First-principles data

## As₂In₄NP (space group P4̄m2, no. 115)
PBEsol results
cell volume V (Z = 1): 190.3 Å³
volume per atom: 23.79 Å³

## B₂CrRe (space group Amm2, no. 38)
SOGGA11 results
cell volume V: 76.80 Å³
number of formula units Z: 2
volume per atom: 9.600 Å³

## BeCd₃S₄ (space group I4̄2m, no. 121)
HSE06+D3 results
cell volume V: 339.5 Å³
number of atoms in the cell: 16
volume per atom: 21.22 Å³

## GeSSnTe (space group P2/m, no. 10)
PBEsol results
cell volume V: 198.3 Å³
number of formula units Z: 2

## AlAs₃Ga₂In₂Sb₂ (space group Cm, no. 8)
MACE-MPA-0+D3(BJ) (machine-learned potential) results
cell volume V: 1089 Å³
number of atoms in the cell: 40

## PbZnSeTe (space group P3m1)
PBE results
cell volume V (4 atoms): 132.7 Å³

## AlInSb₂ (space group F4̄3m, no. 216)
PBEsol results
cell volume V: 2027 Å³
number of formula units Z: 16

## In₄PtW (space group F222, no. 22)
r²SCAN+rVV10 results
cell volume V (24 atoms): 461.5 Å³

## CuGaO₄Si (space group Imma, no. 74)
r2SCAN results
cell volume V: 270.8 Å³
number of atoms in the cell: 28

## cadmium germanium phosphide chalcopyrite
r²SCAN+D4 results
cell volume V: 355.4 Å³
number of formula units Z: 4

## Al₃In₄Sb₇ (space group R3m, no. 160)
r2SCAN results
cell volume V (hexagonal axes, Z = 3): 1374 Å³

## O₈V₂W (space group Cm, no. 8)
PBE+U results
cell volume V (22 atoms): 293.0 Å³
volume per atom: 13.32 Å³

## Co₄GeSi₃ (space group Cm, no. 8)
LDA results
cell volume V: 186.1 Å³
number of formula units Z: 2
volume per atom: 11.63 Å³

## Al₃Nb₂Pt (space group P6₃/mmc, no. 194)
PBEsol results
cell volume V (12 atoms): 184.8 Å³

## Ni2Cu3 (space group R-3m)
PBEsol results
cell volume V (hexagonal axes): 162.9 Å³
number of formula units Z: 3

## Al2B2P3Sb (space group P1)
SevenNet-0 (machine-learned potential) results
cell volume V (8 atoms): 139.7 Å³
volume per atom: 17.46 Å³

## CaNb₄O₁₆SrZr₂ (space group C2, no. 5)
PBE results
cell volume V: 592.4 Å³
number of formula units Z: 2

## Ag₂GeHgSe₂Te₂ (space group P1, no. 1)
PET-MAD-S 1.6 (machine-learned potential) results
cell volume V: 477.9 Å³
number of formula units Z: 2

## P₂SiSn (space group I4̄2d, no. 122)
HSE06 results
cell volume V: 342.2 Å³
number of formula units Z: 4

## Mg₂PdSc (space group F4̄3m, no. 216)
rev-vdW-DF2 results
cell volume V: 304.0 Å³
number of formula units Z: 4

## MgO (magnesium oxide)
PET-MAD-S 1.6 (machine-learned potential) results
cell volume V: 74.25 Å³
number of formula units Z: 4

## ErSi (erbium monosilicide) (space group Cmcm, no. 63)
AM05 results
cell volume V: 162.2 Å³
number of formula units Z: 4
volume per atom: 20.28 Å³

## hcp niobium
revTPSS results
cell volume V (2 atoms): 36.90 Å³

## Ag₃CsTe₂ (space group C2/m, no. 12)
MACE-MPA-0 (machine-learned potential) results
remark: doubtful: it relaxed to a cell whose proportions differ from the given one's by over 8%
cell volume V (Z = 2): 483.9 Å³